Computed values

Task: estimate the r2SCAN meta-GGA result for KTa3S6 (P-62m).
Answer: density 5.39 g/cm³, energy above competing phases -30 meV/atom, cohesive energy 5.62 eV/atom and states at Fermi level 0.42 per eV per atom

Q: What does GGA-PBEsol give for CsKOsO4 (I-4)?
A: The density is 4.016 g/cm³, the mean distance to the nearest neighbour is 2.089 Å, the lattice constant a is 6.532 Å, the lattice constant c is 8.261 Å and the mean distance from the K site to its 4 nearest neighbours is 2.649 Å.

Task: estimate the r2SCAN meta-GGA result for Ca12Ti11Sn(BO3)24 (P-1).
Answer: density 3.35 g/cm³, energy above competing phases 4 meV/atom and cohesive energy 6.59 eV/atom

Q: What does r2SCAN meta-GGA give for MoVTi3 (P2_1/m)?
A: The density is 5.96 g/cm³, the energy above competing phases is 8 meV/atom, the cohesive energy is 4.92 eV/atom and the states at Fermi level is 0.97 per eV per atom.

Task: estimate the r2SCAN+rVV10 result for amorphous Ge44Te56 (remark: a learned potential made the glass).
Answer: density 5.463 g/cm³, Young's modulus 26.449 GPa, mean coordination 2.933, mean bond length 2.708 Å and formation energy 0.059 eV/atom

Q: What does r2SCAN+rVV10 give for Sc6Zr2S9 (P-31m)?
A: The density is 3.95 g/cm³, the energy above competing phases is 55 meV/atom, the cohesive energy is 5.92 eV/atom and the states at Fermi level is 0.41 per eV per atom.

Task: estimate the r2SCAN+rVV10 result for InWOI4 (C2/m).
Answer: density 6.415 g/cm³, mean distance to the nearest neighbour 2.594 Å, lattice constant a 14.24 Å, lattice constant b 3.823 Å, lattice constant c 8.194 Å and β of the conventional cell 107.4 °

Q: What does r2SCAN meta-GGA give for PuPdLi4O6 (C2)?
A: The density is 6.48 g/cm³.

Task: estimate the r2SCAN meta-GGA result for Li3SrN3 (P1).
Answer: density 2.73 g/cm³ and energy above competing phases 85 meV/atom

Task: estimate the r2SCAN meta-GGA result for Au2LaSi (Cmcm).
Answer: density 11.1 g/cm³

Q: What does r2SCAN meta-GGA give for Ga3IrTm2 (P6_3/mmc)?
A: The density is 10.79 g/cm³, the energy above competing phases is 15 meV/atom and the states at Fermi level is 0.30 per eV per atom.

Task: estimate the r2SCAN meta-GGA result for Ni0.63Ti0.21P0.16 glass (remark: a learned potential made the glass).
Answer: density 7.28 g/cm³